ordered Mg<sub>0.75</sub>Cd<sub>0.25</sub>PtIn (P-43m, no. 215) by GGA-PBEsol → volume per atom 21.0 Å3/atom